Computed values

Within r2SCAN meta-GGA, LaRu2Si2N in I4/mmm, tetragonal (remark: metallic, and in good metals electrons carry most of the heat) is found to have a bulk over shear modulus of 2.67, a longitudinal sound speed of 6.21 km/s, a transverse sound speed of 3.10 km/s, a mean sound speed of 3.48 km/s, a Debye temperature of 411 K and a minimum lattice thermal conductivity of 1.1 W/(m K).

NbNi3Se4 in P-43m, cubic was studied in r2SCAN meta-GGA, where its bulk over shear modulus equals 2.26, its longitudinal sound speed equals 3.49 km/s, its transverse sound speed equals 1.84 km/s, its mean sound speed equals 2.06 km/s, its Debye temperature equals 222 K and its minimum lattice thermal conductivity equals 0.52 W/(m K).

Within r2SCAN meta-GGA, TaW8 in I4/mmm, tetragonal (remark: metallic, and in good metals electrons carry most of the heat) is found to have a bulk over shear modulus of 2.06, a longitudinal sound speed of 5.16 km/s, a transverse sound speed of 2.80 km/s, a mean sound speed of 3.13 km/s, a Debye temperature of 369 K and a minimum lattice thermal conductivity of 0.94 W/(m K).

Within r2SCAN meta-GGA, Ba5InGe2 in I4/mcm, tetragonal (remark: metallic, and in good metals electrons carry most of the heat) is found to have a bulk over shear modulus of 1.68, a longitudinal sound speed of 2.92 km/s, a transverse sound speed of 1.68 km/s, a mean sound speed of 1.87 km/s, a Debye temperature of 161 K and a minimum lattice thermal conductivity of 0.29 W/(m K).